Computed values

monoclinic tin monoselenide in No. 11 / r2SCAN (remark: The slope is steeper than 3 meV/K, far beyond any that we have tested, so it's doubtful; By 300 K the gap moves by over half of itself, which is too much for a theory of second order) / temperature derivative of the valence band maximum energy at 300 K without thermal expansion 1.57 meV/K / ZPR_v at fixed lattice constants 60 meV / fixed-lattice ΔE_VBM(300 K) 482 meV
normal spinel magnesium aluminate / r2SCAN / temperature derivative of the valence band maximum energy at 300 K without thermal expansion 0.31 meV/K / ZPR_v at fixed lattice constants 461 meV / fixed-lattice ΔE_VBM(300 K) 501 meV
monoclinic SnCuYS3 in No. 11 / r2SCAN / temperature derivative of the conduction band minimum energy at 300 K without thermal expansion -0.26 meV/K / CBM ZPR (fixed lattice) -57 meV / conduction band edge shift at 300 K (fixed lattice) -112 meV
MgZn2Te3 in Cc / r2SCAN / temperature derivative of the valence band maximum energy at 300 K without thermal expansion 0.21 meV/K / ZPR_v at fixed lattice constants 32 meV / fixed-lattice ΔE_VBM(300 K) 81 meV
tetragonal AlGaSb2 in No. 122 / r2SCAN / temperature derivative of the valence band maximum energy at 300 K without thermal expansion 0.14 meV/K / ZPR_v at fixed lattice constants 18 meV / fixed-lattice ΔE_VBM(300 K) 49 meV
tetragonal CdCuAgSiS4 in No. 82 / r2SCAN / temperature derivative of the conduction band minimum energy at 300 K without thermal expansion -0.12 meV/K / CBM ZPR (fixed lattice) -37 meV / conduction band edge shift at 300 K (fixed lattice) -59 meV
monoclinic Mg2Si2As3P in No. 5 / r2SCAN / temperature derivative of the conduction band minimum energy at 300 K without thermal expansion -0.12 meV/K / CBM ZPR (fixed lattice) -32 meV / conduction band edge shift at 300 K (fixed lattice) -55 meV